- Ag6Si2O7 (P2_1): DFT-r2SCAN formation energy -1.3 eV per atom